Calculated properties

* monoclinic HfVMnSi2 (C2/m): DFT (PBEsol) K0 175 GPa
* D022 NbAl3: optB88-vdW density of states N(E) averaged over approximately EF ± 0.4 eV 0.179 states/eV per atom
* hexagonal Mg6NiBi2 (P-62m): r2SCAN meta-GGA unscreened plasma energy of the conduction electrons 4.09 eV, minimum unscreened plasma energy over polarizations 1.01 eV, ħω of the lowest plasmon 11.89 eV, interband threshold energy Eib 0.31 eV, solar-weighted absorptance of an optically thick sample 39 %, visible transmittance T_vis at a film thickness of 10 nm 13 %
* monoclinic RbCOF3 (P21/c): r2SCAN meta-GGA mean atomic volume 15.5 A^3/atom